Calculated properties

r2SCAN+U run on laihunite (Fe3Si2O8) finished: elastic constant C46 = -9.0 GPa